Formula; Symmetry; Case; Functional; Remark; Result; experiment
monoclinic CoPdSr; No. 12; -; DFT-r2SCAN; -; "D_calc 6.50 g/cm^3; formation energy ΔE_cp relative to the most competing phases 40 meV per atom; crystal binding energy relative to isolated atoms 3.90 eV/atom; DOS at E_F 0.45 per eV per atom"; -
non-crystalline Al0.68Ti0.19Ba0.13O1.53; -; -; r2SCAN+rVV10; a learned potential made the glass; material density 3.67 g/cm^3; -
monoclinic Cd4Pd2Y3; No. 12; -; DFT-r2SCAN; -; "D_calc 7.493 g/cm^3; mean nearest-neighbour (NN) spacing 2.851 Å; cell parameter a 13.64 Å; b-axis lattice constant 3.994 Å; unit-cell edge length c 9.257 Å; lattice parameter β (conventional cell) 125.3 °"; -
rhombohedral In2N3Nb4; No. 166; -; DFT-r2SCAN; -; "D_calc 8.46 g/cm^3; formation energy ΔE_cp relative to the most competing phases 105 meV per atom; crystal binding energy relative to isolated atoms 5.82 eV/atom; DOS at E_F 0.45 per eV per atom"; -
non-crystalline Hf0.3Nb0.27Ti0.23La0.2O2.035; -; -; r2SCAN+rVV10; a learned potential made the glass; material density 6.16 g/cm^3; -
WO2; Pbcn; -; DFT-r2SCAN; -; "D_calc 10.87 g/cm^3; mean nearest-neighbour (NN) spacing 2.003 Å; cell parameter a 4.905 Å; b-axis lattice constant 5.697 Å; unit-cell edge length c 4.718 Å; mean distance d_avg of the 6 nearest atoms from the W site 2.028 Å"; WO2 (monoclinic, P21/c): density = 10.82 g/cm³ (X-ray density)
Re5C2N2; P63mc; no spin; DFT-r2SCAN; -; "D_calc 16.49 g/cm^3; crystal binding energy relative to isolated atoms 6.93 eV/atom; DOS at E_F 0.228 per eV per atom"; -
orthorhombic Nd2Ni2Rh; No. 64; -; DFT-r2SCAN; -; "D_calc 8.86 g/cm^3; formation energy ΔE_cp relative to the most competing phases 17 meV per atom; DOS at E_F 0.58 per eV per atom"; -
Sr5Cr5O14; R-3m; -; r2SCAN+U; -; D_calc 5.07 g/cm^3; -
HfMn2; R-3m; -; DFT-r2SCAN; -; "D_calc 10.24 g/cm^3; crystal binding energy relative to isolated atoms 4.42 eV/atom; DOS at E_F 0.641 per eV per atom"; -
rhombohedral Cd4Pb3S6Se; No. 160; -; DFT-r2SCAN; -; "D_calc 5.382 g/cm^3; mean nearest-neighbour (NN) spacing 2.634 Å; cell parameter a 4.207 Å; unit-cell edge length c 81.06 Å; mean distance d_avg of the 4 nearest atoms from the Pb site 2.885 Å"; -
hexagonal GdInZn; No. 194; -; DFT-r2SCAN; -; D_calc 8.15 g/cm^3; -
Cu6CoO8; Fm-3m; -; r2SCAN+U; -; D_calc 5.18 g/cm^3; -
I-Cu2S4W; -; -; r2SCAN+D4; -; "D_calc 4.91 g/cm^3; formation energy ΔE_cp relative to the most competing phases 29 meV per atom"; -
orthorhombic Cu2MnNSr2; No. 65; -; DFT-r2SCAN; -; "D_calc 5.17 g/cm^3; formation energy ΔE_cp relative to the most competing phases 110 meV per atom; crystal binding energy relative to isolated atoms 3.52 eV/atom; DOS at E_F 0.23 per eV per atom"; -
orthorhombic BCo3; No. 62; -; DFT-r2SCAN; -; "D_calc 8.44 g/cm^3; crystal binding energy relative to isolated atoms 5.17 eV/atom; DOS at E_F 0.78 per eV per atom"; density = 8.13 g/cm³ (orthorhombic)
cubic Xe; No. 229; -; HSE06+D3; -; "D_calc 3.007 g/cm^3; mean nearest-neighbour (NN) spacing 4.550 Å; cell parameter a 5.254 Å; mean distance d_avg of the 8 nearest atoms from the Xe site 4.550 Å"; Xe (fcc, Fm-3m): density = 3.784 g/cm³ (4 K)
triclinic Ag3HgO12Ru4; No. 1; -; DFT-r2SCAN; -; "D_calc 7.12 g/cm^3; crystal binding energy relative to isolated atoms 4.20 eV/atom"; -
hexagonal Ga2VZr6; No. 189; -; DFT-r2SCAN; -; D_calc 6.56 g/cm^3; -
triclinic Cs2Sb7Tl; No. 2; -; r2SCAN+rVV10; -; "D_calc 4.76 g/cm^3; formation energy ΔE_cp relative to the most competing phases 68 meV per atom; crystal binding energy relative to isolated atoms 2.55 eV/atom"; -
triclinic K2O9Os2; No. 2; -; r2SCAN+U; -; "D_calc 4.92 g/cm^3; formation energy ΔE_cp relative to the most competing phases -2 meV per atom"; -
ZrV2; I41/amd; -; DFT-r2SCAN; -; "D_calc 6.18 g/cm^3; formation energy ΔE_cp relative to the most competing phases 49 meV per atom; crystal binding energy relative to isolated atoms 4.94 eV/atom; DOS at E_F 0.92 per eV per atom"; ZrV2 (Fd-3m): density = 6.4 g/cm³
monoclinic HgLi2Se3SiTe; No. 8; -; DFT-r2SCAN; -; "D_calc 4.933 g/cm^3; mean nearest-neighbour (NN) spacing 2.425 Å; cell parameter a 8.403 Å; b-axis lattice constant 8.262 Å; unit-cell edge length c 7.168 Å; lattice parameter β (conventional cell) 124.8 °"; -
non-crystalline Al0.44Si0.26B0.18Mg0.12OxNy (N/(N+O) = 0.08); -; -; r2SCAN+rVV10; a learned potential made the glass; "material density 2.693 g/cm^3; modulus of elasticity in tension 101.821 GPa; average cation coordination number 4.083; average bond length d_avg 1.740 Å; energy of formation -2.823 eV/atom"; -
amorphous Co66B27Fe7; -; -; DFT-r2SCAN; a learned potential made the glass; material density 8.10 g/cm^3; -
tetragonal CoMgMnPt; No. 111; -; DFT-PBEsol; -; "D_calc 10.39 g/cm^3; mean nearest-neighbour (NN) spacing 2.555 Å; cell parameter a 5.959 Å; unit-cell edge length c 5.999 Å"; -
rhombohedral Ag2GaRuSc4; No. 166; -; DFT-r2SCAN; -; "D_calc 6.279 g/cm^3; mean nearest-neighbour (NN) spacing 2.830 Å; cell parameter a 4.730 Å; unit-cell edge length c 23.20 Å; average nearest-neighbor distance around Ag (CN = 14) 3.091 Å"; -
hexagonal AsMn2Te; No. 187; -; DFT-r2SCAN; -; "D_calc 6.22 g/cm^3; formation energy ΔE_cp relative to the most competing phases 124 meV per atom; crystal binding energy relative to isolated atoms 3.30 eV/atom; DOS at E_F 0.41 per eV per atom"; -
orthorhombic Al19Sc4Ti3Zr2; No. 47; -; DFT-r2SCAN; -; "D_calc 3.55 g/cm^3; formation energy ΔE_cp relative to the most competing phases 36 meV per atom; crystal binding energy relative to isolated atoms 4.41 eV/atom; DOS at E_F 0.37 per eV per atom"; -
non-crystalline Zn0.46In0.31Zr0.23O1.385; -; -; r2SCAN+rVV10; a learned potential made the glass; material density 6.06 g/cm^3; -
rhombohedral CaH6O6Sn2; No. 148; -; DFT-r2SCAN; -; "D_calc 3.14 g/cm^3; formation energy ΔE_cp relative to the most competing phases 79 meV per atom; crystal binding energy relative to isolated atoms 4.05 eV/atom"; -
non-crystalline Zn0.79Al0.21O1.105; -; -; r2SCAN+rVV10; a learned potential made the glass; "material density 4.917 g/cm^3; modulus of elasticity in tension 97.477 GPa; average cation coordination number 4.126; average bond length d_avg 1.938 Å; energy of formation -1.947 eV/atom"; -